PBEsol run on calcium tin fluoride CaSnF6 (space group Fm-3m, No. 225) finished: unit cell volume = 600.2 Å³, number of formula units Z = 4
HSE06 run on lanthanum phosphide LaP7 (space group P21/c, No. 14) finished: unit cell volume (Z = 4) = 649.3 Å³, volume per atom = 20.29 Å³
r2SCAN run on Sc2SeS2 (space group Immm, No. 71) finished: unit cell volume = 228.2 Å³, number of atoms in the cell = 10
PBEsol run on Hf2ZrSiO8 (space group Pmm2, No. 25) finished: unit cell volume = 126.3 Å³, number of formula units Z = 1, volume per atom = 10.52 Å³
PBE run on Ge3SSeTe (space group Cm, No. 8) finished: unit cell volume (Z = 2) = 299.7 Å³
r2SCAN run on sodium manganese oxide Na2MnO2 (space group P-3m1, No. 164) finished: unit cell volume = 73.43 Å³, number of atoms in the cell = 5
PBEsol run on intermetallic La5Ag4Al (space group P4/mmm, No. 123) finished: unit cell volume = 263.8 Å³, number of formula units Z = 1
HSE06 run on sodium tin arsenide NaSnAs (space group P3m1, No. 156) finished: unit cell volume = 82.95 Å³, number of formula units Z = 1
PBE run on cesium potassium yttrium chloride Cs2KYCl6 (space group Fm-3m, No. 225) finished: unit cell volume = 1457 Å³, number of atoms in the cell = 40
PBEsol run on MgTi5Al2 (space group Cmmm) finished: unit cell volume = 265.9 Å³, number of formula units Z = 2, volume per atom = 16.62 Å³
r²SCAN+rVV10 run on tantalum sulfide Ta5S (space group P4/nmm, No. 129) finished: unit cell volume (Z = 2) = 209.2 Å³
r2SCAN run on ruthenium niobium nitride RuNbN2 (space group P2/m, No. 10) finished: unit cell volume (Z = 3) = 123.1 Å³
r2SCAN run on In2Ga2P3Sb (space group Cmm2, No. 35) finished: unit cell volume = 399.7 Å³, number of formula units Z = 2
LDA run on PNF2 (space group Cmc21, No. 36) finished: unit cell volume (Z = 4) = 202.5 Å³
rVV10 run on La2AlSbTe6 (space group Cm, No. 8) finished: unit cell volume = 736.1 Å³, number of formula units Z = 2
r2SCAN run on Pd8B2As (space group C2/m) finished: unit cell volume = 299.6 Å³, number of atoms in the cell = 22